At the DFT (r2SCAN) level, Co(i) in monoclinic Ga2Se3 (remark: may include the filling of a band) shows a binding energy of one added Co atom of -1.62 eV.